crystal, theory, remark, result
Cmcm TiSi2(021) on Fd-3m La2Hf2O7(110), r²SCAN+rVV10, this method failed a lab check: work of separation, interfacial work of separation 0.85 J m-2
ZrTe2(0001)/tetragonal BaTiO3(100) interface, r²SCAN+rVV10, this method failed a lab check: work of separation, interfacial work of separation 0.417 J m-2
P63/mmc InGaO3(11-20) on Pm-3m SrZrO3(100), r²SCAN+rVV10, -, interfacial work of separation 2.18 J m-2; d_min (film–substrate) 2.00 Å; interface dipole 2.61 eV
PtSn(10-10)/WC(10-11) interface, r²SCAN+rVV10, -, interfacial work of separation 2.28 J m-2; d_min (film–substrate) 2.27 Å; contact potential across the interface 0.32 eV
cubic LaAlO3(110)/CaGe2O5(10-1) interface, r²SCAN+rVV10, -, interfacial work of separation 2.00 J m-2; d_min (film–substrate) 1.90 Å; interface dipole 1.77 eV
"ThO2(111)/Ba2ZnN2(001) interface, fit 2", r²SCAN+rVV10, -, interfacial work of separation 0.551 J m-2; d_min (film–substrate) 2.76 Å; interface dipole -0.109 eV
InGaO3(11-20)/BaSnO3(100) interface, r²SCAN+rVV10, -, interfacial work of separation 1.86 J m-2; d_min (film–substrate) 1.93 Å; interface dipole 0.114 eV
Pnnm RuAs2(101) on I4/mmm BaO2(001), r²SCAN+rVV10, -, interfacial work of separation 0.55 J m-2; d_min (film–substrate) 2.07 Å; interface dipole 1.47 eV